Calculated properties

compound; space group; case; method; result
hexagonal MoS2(0001) on Bi2Se3O10(110); -; -; r2SCAN+rVV10; "work of interfacial separation 0.20 J m⁻²; smallest cross-interface atomic separation 2.96 Å; interfacial dipole energy -0.04 eV"
Na3Ce2ThSe6; C2/m; -; r2SCAN+rVV10; heat of formation -1.9 eV atom⁻¹
Ba2SrRuO6; No. 225; -; r²SCAN; "free-carrier plasma energy without interband screening 1.26 eV; ħω of the lowest plasmon 0.67 eV; width of the transparent region above the plasmon frequency 0.85 eV; solar absorptance α_s (opaque) 80 %; visible transmittance T_vis at a film thickness of 10 nm 68 %; average interband dielectric loss factor ε″ over the 800–2500 nm band 0.43"
BaCuN; No. 15; p-type conduction; HSE06 + spin-orbit coupling; "thermopower S with 1e+18 carriers/cm³ at 900 K -214 uV/K; thermopower S with 1e+19 carriers/cm³ at 900 K 267 uV/K; thermopower S with 1e+20 carriers/cm³ at 900 K 290 uV/K; thermopower S with 1e+21 carriers/cm³ at 900 K 126 uV/K"
Na2CoGeO4; No. 7; -; r2SCAN+U shifted to the HSE06 gap; "energy at which direct absorption first reaches 1 per micrometre 4.01 eV; calculated absorption onset relative to the band gap 0.80 eV; energy at which direct absorption first reaches 10 per micrometre 4.94 eV; α at 589 nm (direct transitions only) 0.00 per μm; η_max of an ideal 0.5 μm thick solar cell (direct transitions only) 0.1 %"
US2O9; No. 2; -; r²SCAN; conduction-band effective mass 38.00 m₀
La2Pd9In; No. 65; -; r²SCAN; "hyperbolic bandwidth 0.00 eV; average interband dielectric loss factor ε″ over the 800–2500 nm band 35"
CuNiMnO4; No. 91; -; r2SCAN+U; calculated bandgap energy 0.5 eV